Simulation summary

LDA predicts that KHS in No. 129 has a depth of absorption at 30.4 nm by TDDFT of 76.1 nm, a depth of absorption at 58.4 nm by TDDFT of 17.2 nm, a reflectance at 30.4 nm by TDDFT of 0.45 %, a reflectance at 58.4 nm by TDDFT of 2.2 % and a depth of absorption at 30.4 nm over that at 58.4 nm of 4.4.